According to HSE, Rb2ZrBr4F2 (space group C2/m) has a calculated minimum direct band gap of 3.94 eV and a calculated electronic band gap E_g with SOC included of 3.90 eV.
According to r2SCAN+U+rVV10, CrFe2Br8 (space group Cm, #8) has a calculated minimum direct band gap of 1.05 eV.
According to PBE0, olivine ZnTm2S4 (at the r²SCAN equilibrium geometry) (remark: 4f levels left out) has a calculated minimum direct band gap of 4.07 eV. Experimentally, it has a band gap of 3.6 eV (olivine type).
At the HSE level, dolomite-type MgSnB2O6 shows a calculated minimum direct band gap of 5.93 eV and a calculated electronic band gap E_g with SOC included of 5.84 eV.
At the HSE level, GeAs2O5 (space group Pbcn, #60) shows a calculated minimum direct band gap of 1.79 eV and a calculated electronic band gap E_g with SOC included of 1.79 eV.
According to HSE, K3(B12H12)I (space group R-3m) has a calculated minimum direct band gap of 5.92 eV, a calculated electronic band gap E_g with SOC included of 5.65 eV and a calculated smallest same-k valence-to-conduction gap with SOC of 5.69 eV.
At the HSE level, CeNaRb2Cl6 (space group Fm-3m, #225) shows a calculated minimum direct band gap of 4.72 eV.
At the r2SCAN+rVV10 level, CaTlK2Br5 (space group Cmc2_1, #36) shows a calculated minimum direct band gap of 3.19 eV and a calculated electronic band gap E_g with SOC included of 3.01 eV.
At the r2SCAN+rVV10 level, C11H9F3RuS (space group P-1, #2) shows a calculated minimum direct band gap of 3.93 eV.
According to HSE, MgNiBr4 (space group R-3m) has a calculated minimum direct band gap of 3.90 eV and a calculated electronic band gap E_g with SOC included of 3.39 eV.
According to HSE, CsAs3O8 (space group C2/c, #15) has a calculated minimum direct band gap of 4.65 eV, a density ρ of 4.55 g/cm3 and an E_hull (compound itself excluded from the hull) of -47 meV per atom.
According to mBJ, cubic spinel zinc gallium oxide (at the r²SCAN equilibrium geometry) has a calculated minimum direct band gap of 4.76 eV.
At the HSE level, ScHo3O6 (space group R-3, #148) (remark: 4f levels left out) shows a calculated minimum direct band gap of 6.09 eV.
According to HSE, alpha-NaFeO2-type HfSrN2 has a calculated minimum direct band gap of 1.85 eV.
At the HSE level, HfSr4O6 (space group R-3c, #167) shows a calculated minimum direct band gap of 5.37 eV and a calculated electronic band gap E_g with SOC included of 5.31 eV.
According to HSE, CaSnO2S (space group P4mm) has a calculated minimum direct band gap of 1.90 eV, a calculated electronic band gap E_g with SOC included of 1.81 eV and a calculated smallest same-k valence-to-conduction gap with SOC of 1.87 eV.
At the PBE0 level, YInO3 (space group P63cm) shows a calculated minimum direct band gap of 4.63 eV.
According to HSE, Rb2RaCd2O4 (space group C2/m) has a calculated minimum direct band gap of 2.60 eV, a calculated electronic band gap E_g with SOC included of 2.41 eV and a calculated smallest same-k valence-to-conduction gap with SOC of 2.56 eV.
According to HSE, KBePO4 (potassium beryllium phosphate) (space group Pna2_1, #33) has a calculated minimum direct band gap of 7.21 eV and a calculated electronic band gap E_g with SOC included of 7.21 eV.
At the DD-r2SCANH level, half-Heusler NiHoSb (at the r²SCAN equilibrium geometry) (remark: 4f levels left out) shows a calculated minimum direct band gap of 1.52 eV.
According to HSE, VTiCrTe4 (space group Cm, #8) has a calculated minimum direct band gap of 0.38 eV.
According to HSE, AgInSeS (space group I212121) has a calculated minimum direct band gap of 1.23 eV and a calculated electronic band gap E_g with SOC included of 1.22 eV.
According to r²SCAN, ZnHgLi2F6 (space group R3, #146) has a calculated minimum direct band gap of 3.08 eV and a calculated electronic band gap E_g with SOC included of 2.96 eV.
At the r2SCAN+rVV10 level, K2BeSiSe4 (space group Fddd) shows a calculated minimum direct band gap of 2.71 eV.
According to HSE, LiI (lithium iodide) (space group P6_3/mmc, #194) has a calculated minimum direct band gap of 5.39 eV, a calculated electronic band gap E_g with SOC included of 5.01 eV and a calculated smallest same-k valence-to-conduction gap with SOC of 5.01 eV. When LiI (Fm-3m) is measured, the band gap is 6.0 eV and the band gap is 5.9 eV.
At the r²SCAN level, RuCuF6 (space group P-1, #2) shows a calculated minimum direct band gap of 0.28 eV.
According to HSE, VAg2RbCl8 (space group P-1, #2) has a calculated minimum direct band gap of 0.71 eV.
According to HSE, WAc2NaO6 (space group R-3, #148) has a calculated minimum direct band gap of 1.82 eV.
At the HSE level, Tl4Sn5S12 (space group P-1) shows a calculated minimum direct band gap of 2.15 eV and a calculated electronic band gap E_g with SOC included of 2.06 eV. Experiment gives Tl4Sn5S12 (P-1) a band gap of 1.51 eV.
According to HSE, C6H14Cl5MoN2O2 (space group P-1, #2) has a calculated minimum direct band gap of 2.98 eV.
At the HSE level, La2SiO4(CN2) (space group P-1) shows a calculated minimum direct band gap of 5.20 eV and a calculated electronic band gap E_g with SOC included of 5.19 eV.
At the r2SCAN+rVV10 level, chalcopyrite lithium indium disulfide (spin-unpolarized) shows a calculated minimum direct band gap of 2.69 eV. As measured, LiInS2 (orthorhombic, Pna21) has a band gap of 3.57 eV (direct).